Simulation summary

## Os(0001) on a TaC(001) substrate
r²SCAN+rVV10 results
work of separation: 3.82 J/m²
work of adhesion (at most twice the metal's surface energy): 3.82 J/m²
contact angle: 87.2 degrees
spacing: 2.12 Å

## AgBS2 in C2/c
rVV10 results
energy of formation: -0.3 eV/atom

## AgCl₄CsH₂ in I222
HSE06 results
calculated least direct gap: 5.05 eV
calculated band gap with spin-orbit coupling: 4.84 eV

## OPYZn in R-3m, strained +6.75% in shear between [1-100] and [11-20]
PBEsol results
lowest optical phonon at the zone centre (negative if imaginary): 83.50 cm⁻¹

## CuIn2PSe2 in I-4m2
r²SCAN + SOC results
remark: The undoped crystal's own electrons and holes change the coefficient by 10 μV/K or more up to 10¹⁸ per cm³ at 300 K, up to 10¹⁹ at 600 K and up to 10²⁰ at 900 K, and the second set's often at heavier doping and lower temperature too. Those values, of which some even have their sign reversed, hang on the gap, and on giving electrons and holes the same relaxation time. r2SCAN usually makes a gap too narrow
undoped Seebeck coefficient with scattering by density of states (900 K): -50 μV/K

## AuCuGaPd in Pmmm
r²SCAN results
mean Bader charge (Pd): -0.33 e
mean Bader charge (Cu): 0.27 e
mean Bader charge (Au): -0.58 e
mean Bader charge (Ga): 0.64 e

## SrAu2O4 in I41/a, Li on Sr's site, in equilibrium with the phases into which the crystal would decompose
r²SCAN with HSE06 band edges results
remark: further charges may be stable
formation energy with Fermi level in mid gap: 2.40 eV

## Pd6Au3In in P21/m
r²SCAN results
states at Fermi level with spin-orbit coupling: 0.51 per eV per atom